DFT results

We ran RPA@r2SCAN on rhombohedral MoGeO2 in R-3m and found that its formation energy is -1.2 eV/atom.